trigonal Ba$_{3}$O$_{2}$Cl (P$\bar{3}$m1) was studied in r2SCAN, harmonic, where its ratio of upper to lower edge energy of the lowest-energy phonon gap with the r2SCAN meta-GGA (taken as 1 if gapless) equals 1.08, its r2SCAN zero-point vibrational energy equals 27.3 meV atom⁻¹ and its vibrational entropy S$_{vib}$ at 298 K (r2SCAN) equals 222.6 J/(mol K).